Computed values

We ran DFT (PBEsol) on Au3Ca2In2Pd [P3m1, trigonal] (biaxially strained by +1% in the (0001) plane) and found that its average volume per atom is 21.5 Å^3/atom.